Simulation summary

At the DFT-PBEsol level, Mg2Mn2S3Te in R3m shows a highest spin magnetic moment among all atomic sites of 4.329 Bohr magnetons.
At the DFT-r2SCAN level, La5Mg in P-62m shows a modulus of rigidity (G) of 12.6 GPa, an E-modulus of 32.4 GPa, a negative ratio of transverse to axial strain of 0.29, a density ρ of 5.72 g cm⁻³, an incompressibility K of 25.5 GPa and a universal anisotropy index A^U of 0.12.